Crystal & Symmetry & Theory & Result \\
\hline
At$_2$Br & C2, #5 & r2SCAN+D3(BJ) & volume of the conventional unit cell (Z = 4) 514.5 Å³; volume per atom 42.88 Å³ \\
Rh$_2$Al$_3$ & I4/mmm, #139 & PET-OMAD-S (machine-learned potential) & conventional cell volume (Z = 2) 135.9 Å³ \\
Hf$_4$Fe$_3$Ir & P4/mmm, #123 & DFT-LDA & cell volume 120.1 Å³; number of formula units Z 1 \\
MnIr$_7$ & I4/mmm, #139 & r2SCAN meta-GGA & unit cell volume 225.6 Å³; number of formula units Z 2 \\
SnCSi$_6$ & Pmm2, #25 & PET-OMat-S (machine-learned potential) & unit cell volume (8 atoms) 149.9 Å³; volume per atom 18.74 Å³ \\
Rb$_2$Pu$_3$TiO$_{12}$ & R$\bar{3}$m, #166 & r2SCAN meta-GGA & volume of the unit cell (hexagonal axes) 916.4 Å³; number of atoms in the cell 54 \\
CsTlTa2Se6 & P1 & r2SCAN+rVV10 & volume of the unit cell (10 atoms) 285.7 Å³ \\
YAu & Cmcm, #63 & r2SCAN meta-GGA & unit-cell volume (8 atoms) 190.3 Å³; volume per atom 23.79 Å³ \\
TlLaBr$_4$ & C2/c, #15 & r2SCAN+rVV10 & unit cell volume (Z = 4) 958.6 Å³ \\
Li$_6$Mg$_3$Bi$_4$ & R3m, #160 & r2SCAN meta-GGA & cell volume V (hexagonal axes) 933.7 Å³; number of atoms in the cell 39 \\
Ba6Au5P & Immm & r2SCAN meta-GGA & cell volume (Z = 2) 753.8 Å³ \\
NbRu$_2$Ag & Fm$\bar{3}$m, #225 & DFT-LDA & unit cell volume (Z = 4) 238.6 Å³ \\